DFT results

Compound & Theory & Remark & Result \\
\hline
LiOH(001)/LaCuOS(001) & r2SCAN+rVV10 with HSE06 band edges & - & Ev(LiOH) - Ev(LaCuOS) -2.96 eV; Ec(LiOH) - Ec(LaCuOS) 0.367 eV \\
AlAs(100)/SnF4(001) & r2SCAN+rVV10 with HSE06 band edges & - & Ev(AlAs) - Ev(SnF4) 4.20 eV; Ec(AlAs) - Ec(SnF4) 0.64 eV \\
Zn3Mo2O9(001)/Ge(111) & r2SCAN+rVV10 with HSE06 band edges & - & Ev(Zn3Mo2O9) - Ev(Ge) -3.13 eV; Ec(Zn3Mo2O9) - Ec(Ge) 0.603 eV \\
F-43m AlSb(110) on Fm-3m NiO(100) & r2SCAN+rVV10 with HSE06 band edges & - & Ev(AlSb) - Ev(NiO) 0.85 eV; Ec(AlSb) - Ec(NiO) -2.22 eV \\
I-42d MgGeAs2(001) on F-43m InAs(100) & r2SCAN+rVV10 with dielectric-dependent hybrid r2SCAN band edges & not checked against measurements & Ev(MgGeAs2) - Ev(InAs) -0.27 eV; Ec(MgGeAs2) - Ec(InAs) 1.13 eV \\
CdZnTe2(001) [zincblende (100)]/CsH(100) & r2SCAN+rVV10 with HSE06 band edges & - & Ev(CdZnTe2) - Ev(CsH) 1.09 eV; Ec(CdZnTe2) - Ec(CsH) -0.600 eV \\
InGaP2(112) [zincblende (110)]/ZnF2(100) & r2SCAN+rVV10 with HSE06 band edges & - & Ev(InGaP2) - Ev(ZnF2) 3.86 eV; Ec(InGaP2) - Ec(ZnF2) -0.511 eV \\
CaCd2Sb2(0001)/RbTbS2(0001) & r2SCAN+rVV10 with HSE06 band edges & 4f levels left out & Ev(CaCd2Sb2) - Ev(RbTbS2) -0.30 eV; Ec(CaCd2Sb2) - Ec(RbTbS2) -2.84 eV \\
RbBr(110)/RbO(011), fit 2 & r2SCAN+rVV10 with HSE06 band edges & - & Ev(RbBr) - Ev(RbO) -3.24 eV; Ec(RbBr) - Ec(RbO) -1.38 eV \\
C2/m HgCdO2(100) on I4/mcm RbN3(100) & r2SCAN+rVV10 with HSE06 band edges & - & Ev(HgCdO2) - Ev(RbN3) 0.14 eV; Ec(HgCdO2) - Ec(RbN3) -3.57 eV \\
AlNbO4(001)/tetragonal ZrO2(101) & r2SCAN+rVV10 with HSE06 band edges & - & Ev(AlNbO4) - Ev(ZrO2) 0.20 eV; Ec(AlNbO4) - Ec(ZrO2) -0.38 eV \\
Fm-3m HfO2(110) on Pna21 ZnGeN2(010) & r2SCAN+rVV10 with HSE06 band edges & - & Ev(HfO2) - Ev(ZnGeN2) -1.73 eV; Ec(HfO2) - Ec(ZnGeN2) 0.44 eV \\
PtS2(0001)/GeSe(100) & r2SCAN+rVV10 with HSE06 band edges & - & Ev(PtS2) - Ev(GeSe) -0.690 eV; Ec(PtS2) - Ec(GeSe) -0.822 eV \\
F-43m GaP(111)B on P-3m1 CaI2(0001) & r2SCAN+rVV10 with HSE06 band edges & - & Ev(GaP) - Ev(CaI2) 2.47 eV; Ec(GaP) - Ec(CaI2) 0.406 eV \\
hexagonal CdS(10-10)/SrF2(111) & r2SCAN+rVV10 with HSE06 band edges & - & Ev(CdS) - Ev(SrF2) 3.60 eV; Ec(CdS) - Ec(SrF2) -3.28 eV \\
BaSi2O5(100)/BaSiO3(001) & r2SCAN+rVV10 with HSE06 band edges & - & Ev(BaSi2O5) - Ev(BaSiO3) -0.202 eV; Ec(BaSi2O5) - Ec(BaSiO3) 0.0192 eV \\
R-3c GaF3(01-12) on Pbca HfO2(001), fit 2 & r2SCAN+rVV10 with HSE06 band edges & - & Ev(GaF3) - Ev(HfO2) -2.49 eV; Ec(GaF3) - Ec(HfO2) -0.737 eV \\
CdZnTe2(100) [zincblende (110)]/GaSb(110) & r2SCAN+rVV10 with dielectric-dependent hybrid r2SCAN band edges & not checked against measurements & Ev(CdZnTe2) - Ev(GaSb) -0.86 eV; Ec(CdZnTe2) - Ec(GaSb) 0.37 eV \\
R-3m RbLuO2(0001) on R-3m RbTmO2(0001), fit 2 & r2SCAN+rVV10 with HSE06 band edges & 4f levels left out & Ev(RbLuO2) - Ev(RbTmO2) -0.0486 eV; Ec(RbLuO2) - Ec(RbTmO2) 0.00481 eV \\
AlP(110)/AlGaAs2(100) [zincblende (110)], fit 3 & HSE06 & this method missed its lab check & Ev(AlP) - Ev(AlGaAs2) -0.88 eV; Ec(AlP) - Ec(AlGaAs2) -0.38 eV \\
P41212 SiO2(100) on F-43m GaAs(110) & r2SCAN+rVV10 with HSE06 band edges & - & Ev(SiO2) - Ev(GaAs) -3.47 eV; Ec(SiO2) - Ec(GaAs) 2.78 eV \\
RbErS2(0001)/Ge(100), fit 2 & r2SCAN+rVV10 with HSE06 band edges & 4f levels left out & Ev(RbErS2) - Ev(Ge) -0.485 eV; Ec(RbErS2) - Ec(Ge) 2.01 eV \\
SnO2(100)/CuBr(110) & r2SCAN+rVV10 with HSE06 band edges & - & Ev(SnO2) - Ev(CuBr) -2.21 eV; Ec(SnO2) - Ec(CuBr) -1.54 eV \\
MnTe(0001)/Mg2Sn(111) & r2SCAN+rVV10 with HSE06 band edges & - & Ev(MnTe) - Ev(Mg2Sn) -1.10 eV; Ec(MnTe) - Ec(Mg2Sn) -0.08 eV \\